Computed values

Within r²SCAN, V5Se4 in C2/m is found to have a magnetic moment per atom of 0.00 μB/atom. Within r²SCAN, rhombohedral PuLiSe2 in #166 is found to have a magnetic moment per atom of 1.25 μB/atom. orthorhombic FeW5Ta6 in #71 was studied in r²SCAN, where its magnetic moment per atom equals 0.00 μB/atom. Within r²SCAN, rhombohedral Fe15Mn2Sc2 in #166 is found to have a magnetic moment per atom of 2.34 μB/atom. orthorhombic Pd3Ni in #65 was studied in MS0 (remark: doubtful: the cell isn't fully relaxed), where its magnetic moment per atom equals 0.54 μB/atom. tetragonal BiZrSr in #129 was studied in r²SCAN+rVV10, where its magnetic moment per atom equals 0.00 μB/atom. Within r²SCAN+rVV10, Tl2Y2US6 in C2/m is found to have a magnetic moment per atom of 0.00 μB/atom. Within r²SCAN+U, KUO3 in Pm-3m is found to have a magnetic moment per atom of 0.00 μB/atom. Within r²SCAN+U, triclinic Ba6Mo5O24As in #2 (remark: the magnetic order is undecided) is found to have a magnetic moment per atom of 0.03 μB/atom. Pb3O2(OH)2 in P-421c was studied in vdW-DF-cx, where its magnetic moment per atom equals 0.00 μB/atom. The (100) surface of Pt8Ni in I4/mmm (16.5 Å film) was studied in HSE, where its magnetic moment per atom equals 0.47 μB/atom. HfVI6 in C2/m (+1.5% biaxial strain in the (0001) plane) was studied in HSEsol, where its magnetic moment per atom equals 0.00 μB/atom.